First-principles data

Formula & Symmetry & System & Functional & Remark & Result \\
\hline
SrMo$_2$O$_2$(P$_2$O$_7$)$_2$ & P2$_1$/c, no. 14 & 600 K & r2SCAN+U & - & lattice thermal conductivity κ$_L$ in the a direction 1.1 W m⁻¹ K⁻¹; lattice thermal conductivity along [010] 1.1 W m⁻¹ K⁻¹; lattice thermal conductivity κ$_l$ in the c direction 1.2 W m⁻¹ K⁻¹ \\
SrGa2Te2Se2 & Cccm & at 600 K & r2SCAN+rVV10 & - & lattice heat conductivity 0.82 W m⁻¹ K⁻¹; isotopically pure lattice thermal conductivity 0.83 W m⁻¹ K⁻¹; κ$_L$ at 100 nm grain size 0.70 W m⁻¹ K⁻¹; phonon thermal diffusivity 0.60 mm²/s; volumetric heat capacity at constant volume 1.37 MJ/(m³ K); anharmonic linewidth/frequency (heat-capacity-weighted, %) 4.1 \\
BaB$_2$Se$_4$ & Cc, no. 9 & 600 K & r2SCAN+rVV10 & - & lattice thermal conductivity κ$_L$ in the a direction 0.45 W m⁻¹ K⁻¹; lattice thermal conductivity along [010] 0.38 W m⁻¹ K⁻¹; lattice thermal conductivity κ$_l$ in the c direction 0.82 W m⁻¹ K⁻¹ \\
CuBeGaSe$_3$ & Cm, no. 8 & 300 K & DFT (r2SCAN) & - & lattice heat conductivity 11 W m⁻¹ K⁻¹; isotopically pure lattice thermal conductivity 11 W m⁻¹ K⁻¹; κ$_L$ at 100 nm grain size 4.5 W m⁻¹ K⁻¹; phonon thermal diffusivity 5.8 mm²/s; volumetric heat capacity at constant volume 1.85 MJ/(m³ K); anharmonic linewidth/frequency (heat-capacity-weighted, %) 1.3 \\
Ca$_2$Ag$_3$RuO$_6$ & C2/m, no. 12 & 600 K & DFT (r2SCAN) & - & lattice heat conductivity 3.0 W m⁻¹ K⁻¹; isotopically pure lattice thermal conductivity 3.0 W m⁻¹ K⁻¹; κ$_L$ at 100 nm grain size 2.5 W m⁻¹ K⁻¹; phonon thermal diffusivity 1.1 mm²/s; volumetric heat capacity at constant volume 2.62 MJ/(m³ K); anharmonic linewidth/frequency (heat-capacity-weighted, %) 6.1 \\
VBSe$_3$ & R$\bar{3}$, no. 148 & 300 K & r2SCAN+rVV10 & metallic, and in good metals electrons carry most of the heat; the lattice part leaves out scattering by electrons, so may be too high & lattice thermal conductivity κ$_L$ in the a direction 8.9 W m⁻¹ K⁻¹; lattice thermal conductivity along [010] 8.9 W m⁻¹ K⁻¹; lattice thermal conductivity κ$_l$ in the c direction 1.8 W m⁻¹ K⁻¹ \\
SrMn2(PO4)2 & R-3 & at 300 K & r2SCAN+U & - & lattice heat conductivity 1.5 W m⁻¹ K⁻¹; isotopically pure lattice thermal conductivity 1.5 W m⁻¹ K⁻¹; κ$_L$ at 100 nm grain size 1.4 W m⁻¹ K⁻¹; phonon thermal diffusivity 0.61 mm²/s; volumetric heat capacity at constant volume 2.46 MJ/(m³ K); anharmonic linewidth/frequency (heat-capacity-weighted, %) 4.8 \\
ZnNiPt$_2$O$_6$ & Cmmm, no. 65 & 600 K & r2SCAN+U & - & lattice thermal conductivity κ$_L$ in the a direction 10 W m⁻¹ K⁻¹; lattice thermal conductivity along [010] 8.0 W m⁻¹ K⁻¹; lattice thermal conductivity κ$_l$ in the c direction 14 W m⁻¹ K⁻¹ \\
YSnF7 & P21/c & at 600 K & DFT (r2SCAN) & - & lattice thermal conductivity κ$_L$ in the a direction 1.5 W m⁻¹ K⁻¹; lattice thermal conductivity along [010] 1.5 W m⁻¹ K⁻¹; lattice thermal conductivity κ$_l$ in the c direction 1.5 W m⁻¹ K⁻¹ \\
Ba$_2$ScInS$_5$ & Cmc2$_1$, no. 36 & 300 K & r2SCAN+rVV10 & - & lattice heat conductivity 2.2 W m⁻¹ K⁻¹; isotopically pure lattice thermal conductivity 2.2 W m⁻¹ K⁻¹; κ$_L$ at 100 nm grain size 1.5 W m⁻¹ K⁻¹; phonon thermal diffusivity 1.4 mm²/s; volumetric heat capacity at constant volume 1.51 MJ/(m³ K); anharmonic linewidth/frequency (heat-capacity-weighted, %) 2.1 \\
Y7ScO12 & C2/c & at 600 K & DFT (r2SCAN) & - & lattice thermal conductivity κ$_L$ in the a direction 4.8 W m⁻¹ K⁻¹; lattice thermal conductivity along [010] 4.8 W m⁻¹ K⁻¹; lattice thermal conductivity κ$_l$ in the c direction 4.9 W m⁻¹ K⁻¹ \\
ZnV2O6 & Pbcn & at 300 K & DFT (r2SCAN) & - & lattice thermal conductivity κ$_L$ in the a direction 2.8 W m⁻¹ K⁻¹; lattice thermal conductivity along [010] 2.3 W m⁻¹ K⁻¹; lattice thermal conductivity κ$_l$ in the c direction 4.3 W m⁻¹ K⁻¹ \\
GaVF6 & R-3 & at 600 K & r2SCAN+U & - & lattice thermal conductivity κ$_L$ in the a direction 4.3 W m⁻¹ K⁻¹; lattice thermal conductivity along [010] 4.3 W m⁻¹ K⁻¹; lattice thermal conductivity κ$_l$ in the c direction 6.0 W m⁻¹ K⁻¹ \\
AlMnNd3S7 & P6_3, No. 173 & 600 K & DFT (r2SCAN) & - & lattice heat conductivity 1.0 W m⁻¹ K⁻¹; isotopically pure lattice thermal conductivity 1.1 W m⁻¹ K⁻¹; κ$_L$ at 100 nm grain size 0.87 W m⁻¹ K⁻¹; phonon thermal diffusivity 0.58 mm²/s; volumetric heat capacity at constant volume 1.82 MJ/(m³ K); anharmonic linewidth/frequency (heat-capacity-weighted, %) 5.3 \\
ZnFeCrO4 & Imma & at 600 K & r2SCAN+U & - & lattice thermal conductivity κ$_L$ in the a direction 11 W m⁻¹ K⁻¹; lattice thermal conductivity along [010] 12 W m⁻¹ K⁻¹; lattice thermal conductivity κ$_l$ in the c direction 11 W m⁻¹ K⁻¹ \\
BaMg$_5$Sb$_4$ & P$\bar{3}$m1, no. 164 & 300 K & r2SCAN+rVV10 & - & lattice thermal conductivity κ$_L$ in the a direction 1.2 W m⁻¹ K⁻¹; lattice thermal conductivity along [010] 1.2 W m⁻¹ K⁻¹; lattice thermal conductivity κ$_l$ in the c direction 1.4 W m⁻¹ K⁻¹ \\
Ca$_2$MgFe(CO$_3$)$_4$ & P$\bar{1}$, no. 2 & 600 K & r2SCAN+U & - & lattice heat conductivity 2.3 W m⁻¹ K⁻¹; isotopically pure lattice thermal conductivity 2.3 W m⁻¹ K⁻¹; κ$_L$ at 100 nm grain size 2.1 W m⁻¹ K⁻¹; phonon thermal diffusivity 0.72 mm²/s; volumetric heat capacity at constant volume 3.17 MJ/(m³ K); anharmonic linewidth/frequency (heat-capacity-weighted, %) 5.4 \\
CuScS$_2$ & Pnma, no. 62 & 300 K & DFT (r2SCAN) & - & lattice heat conductivity 2.1 W m⁻¹ K⁻¹; isotopically pure lattice thermal conductivity 2.1 W m⁻¹ K⁻¹; κ$_L$ at 100 nm grain size 1.5 W m⁻¹ K⁻¹; phonon thermal diffusivity 1.0 mm²/s; volumetric heat capacity at constant volume 2.08 MJ/(m³ K); anharmonic linewidth/frequency (heat-capacity-weighted, %) 4.3 \\
B8CuDy2O16 & P2_1/c, No. 14 & 600 K & DFT (r2SCAN) & - & lattice heat conductivity 2.7 W m⁻¹ K⁻¹; isotopically pure lattice thermal conductivity 2.7 W m⁻¹ K⁻¹; κ$_L$ at 100 nm grain size 2.5 W m⁻¹ K⁻¹; phonon thermal diffusivity 0.78 mm²/s; volumetric heat capacity at constant volume 3.43 MJ/(m³ K); anharmonic linewidth/frequency (heat-capacity-weighted, %) 3.8 \\
beta-zirconium nitride iodide & - & 600 K & r2SCAN+rVV10 & - & lattice heat conductivity 5.2 W m⁻¹ K⁻¹; isotopically pure lattice thermal conductivity 5.2 W m⁻¹ K⁻¹; κ$_L$ at 100 nm grain size 3.7 W m⁻¹ K⁻¹; phonon thermal diffusivity 2.8 mm²/s; volumetric heat capacity at constant volume 1.87 MJ/(m³ K); anharmonic linewidth/frequency (heat-capacity-weighted, %) 3.0 \\
Ruddlesden–Popper Ba$_3$Sn$_2$O$_7$ & - & 600 K & DFT (r2SCAN) & - & lattice heat conductivity 2.7 W m⁻¹ K⁻¹; isotopically pure lattice thermal conductivity 2.7 W m⁻¹ K⁻¹; κ$_L$ at 100 nm grain size 2.1 W m⁻¹ K⁻¹; phonon thermal diffusivity 1.1 mm²/s; volumetric heat capacity at constant volume 2.55 MJ/(m³ K); anharmonic linewidth/frequency (heat-capacity-weighted, %) 5.5 \\
Na$_2$Ni(SeO$_4$)$_2$·2H$_2$O & P$\bar{1}$, no. 2 & 300 K & r2SCAN+U & - & lattice thermal conductivity κ$_L$ in the a direction 2.8 W m⁻¹ K⁻¹; lattice thermal conductivity along [010] 2.1 W m⁻¹ K⁻¹; lattice thermal conductivity κ$_l$ in the c direction 1.5 W m⁻¹ K⁻¹ \\
Ba$_4$CaMn$_2$MoO$_{12}$ & R3m, no. 160 & 300 K & r2SCAN+U & - & lattice heat conductivity 1.3 W m⁻¹ K⁻¹; isotopically pure lattice thermal conductivity 1.3 W m⁻¹ K⁻¹; κ$_L$ at 100 nm grain size 1.2 W m⁻¹ K⁻¹; phonon thermal diffusivity 0.56 mm²/s; volumetric heat capacity at constant volume 2.30 MJ/(m³ K); anharmonic linewidth/frequency (heat-capacity-weighted, %) 4.0 \\
Y2ZnTiO6 & R3 & at 300 K & DFT (r2SCAN) & - & lattice heat conductivity 5.1 W m⁻¹ K⁻¹; isotopically pure lattice thermal conductivity 5.1 W m⁻¹ K⁻¹; κ$_L$ at 100 nm grain size 3.5 W m⁻¹ K⁻¹; phonon thermal diffusivity 1.9 mm²/s; volumetric heat capacity at constant volume 2.73 MJ/(m³ K); anharmonic linewidth/frequency (heat-capacity-weighted, %) 2.8 \\
GaSnAsO$_6$ & P$\bar{3}$1c, no. 163 & 600 K & DFT (r2SCAN) & - & lattice heat conductivity 10 W m⁻¹ K⁻¹; isotopically pure lattice thermal conductivity 10 W m⁻¹ K⁻¹; κ$_L$ at 100 nm grain size 6.8 W m⁻¹ K⁻¹; phonon thermal diffusivity 2.7 mm²/s; volumetric heat capacity at constant volume 3.68 MJ/(m³ K); anharmonic linewidth/frequency (heat-capacity-weighted, %) 2.3 \\
SrCaZnBi$_2$ & Cmc2$_1$, no. 36 & 300 K & r2SCAN+rVV10 & - & lattice thermal conductivity κ$_L$ in the a direction 1.9 W m⁻¹ K⁻¹; lattice thermal conductivity along [010] 1.2 W m⁻¹ K⁻¹; lattice thermal conductivity κ$_l$ in the c direction 1.0 W m⁻¹ K⁻¹ \\
ThSnI$_6$ & P$\bar{3}$1c, no. 163 & 300 K & r2SCAN+rVV10 & - & lattice heat conductivity 0.39 W m⁻¹ K⁻¹; isotopically pure lattice thermal conductivity 0.39 W m⁻¹ K⁻¹; κ$_L$ at 100 nm grain size 0.36 W m⁻¹ K⁻¹; phonon thermal diffusivity 0.42 mm²/s; volumetric heat capacity at constant volume 0.94 MJ/(m³ K); anharmonic linewidth/frequency (heat-capacity-weighted, %) 5.7 \\
ordered MgSn$_{0.5}$Ge$_{0.5}$P$_2$ & I$\bar{4}$, no. 82 & 600 K & DFT (r2SCAN) & - & lattice heat conductivity 8.3 W m⁻¹ K⁻¹; isotopically pure lattice thermal conductivity 8.5 W m⁻¹ K⁻¹; κ$_L$ at 100 nm grain size 4.3 W m⁻¹ K⁻¹; phonon thermal diffusivity 4.9 mm²/s; volumetric heat capacity at constant volume 1.70 MJ/(m³ K); anharmonic linewidth/frequency (heat-capacity-weighted, %) 1.7 \\
ScSnMoO6 & P42nm & at 600 K & r2SCAN+U & - & lattice heat conductivity 6.4 W m⁻¹ K⁻¹; isotopically pure lattice thermal conductivity 6.5 W m⁻¹ K⁻¹; κ$_L$ at 100 nm grain size 4.8 W m⁻¹ K⁻¹; phonon thermal diffusivity 2.0 mm²/s; volumetric heat capacity at constant volume 3.24 MJ/(m³ K); anharmonic linewidth/frequency (heat-capacity-weighted, %) 3.8 \\
HoCrTeO6 & P-31c & at 300 K & r2SCAN+U & - & lattice heat conductivity 12 W m⁻¹ K⁻¹; isotopically pure lattice thermal conductivity 12 W m⁻¹ K⁻¹; κ$_L$ at 100 nm grain size 7.3 W m⁻¹ K⁻¹; phonon thermal diffusivity 4.8 mm²/s; volumetric heat capacity at constant volume 2.49 MJ/(m³ K); anharmonic linewidth/frequency (heat-capacity-weighted, %) 0.76 \\
NaYbSiO$_4$ & Pnma, no. 62 & 600 K & DFT (r2SCAN) & - & lattice thermal conductivity κ$_L$ in the a direction 2.4 W m⁻¹ K⁻¹; lattice thermal conductivity along [010] 3.2 W m⁻¹ K⁻¹; lattice thermal conductivity κ$_l$ in the c direction 2.6 W m⁻¹ K⁻¹ \\
ordered AlSb$_{0.5}$P$_{0.5}$ & I$\bar{4}$2d, no. 122 & 600 K & r2SCAN+rVV10 & - & lattice heat conductivity 14 W m⁻¹ K⁻¹; isotopically pure lattice thermal conductivity 14 W m⁻¹ K⁻¹; κ$_L$ at 100 nm grain size 5.1 W m⁻¹ K⁻¹; phonon thermal diffusivity 8.3 mm²/s; volumetric heat capacity at constant volume 1.64 MJ/(m³ K); anharmonic linewidth/frequency (heat-capacity-weighted, %) 1.0 \\